Simulation summary

kyawthuite (BiSbO4) (C2/c), 121Sb Mössbauer spectrum by r²SCAN => isomer shift against InSb (Sb) 8.30 mm/s, quadrupole coupling (Sb) 1.50 mm/s, field gradient Vzz (Sb) -3.42 ×10²¹ V/m², field gradient's asymmetry (Sb) 0.33